{"compound": "RuCo5Cu2 intermetallic", "space_group": "P-6m2", "method": "MACE-MPA-0 (machine-learned potential)", "volume of the unit cell (8 atoms) [Å³]": 93.34}
{"compound": "marcasite-type FeSe2", "method": "DFT-PBE", "unit-cell volume [Å³]": 103.9, "number of formula units Z": 2}
{"compound": "HgPbSSe", "space_group": "P2/m", "method": "PET-OMAD-S (machine-learned potential)", "cell volume [Å³]": 193.7, "number of atoms in the cell": 8}
{"compound": "Ni4GaSi", "space_group": "P21/m", "method": "DFT-r2SCAN", "volume of the conventional unit cell (Z = 2) [Å³]": 132.2}
{"compound": "V5Pd", "space_group": "C2/m", "method": "MEAM (force field)", "remark": "doubtful: it relaxed to a cell whose proportions differ from the given one's by over 8%", "unit cell volume [Å³]": 169.0, "number of atoms in the cell": 12}
{"compound": "Ga2SeS", "space_group": "R3m", "method": "DFT (LDA)", "cell volume V (hexagonal axes, 12 atoms) [Å³]": 223.4}
{"compound": "La2Ni3ZnSi4", "space_group": "P-4m2", "method": "DFT-r2SCAN", "unit cell volume [Å³]": 165.4, "number of formula units Z": 1, "volume per atom [Å³]": 16.54}
{"compound": "MgZnMo2N4 (magnesium zinc molybdenum nitride)", "space_group": "P-3m1", "method": "AM05", "unit-cell volume [Å³]": 78.34, "number of formula units Z": 1, "volume per atom [Å³]": 9.793}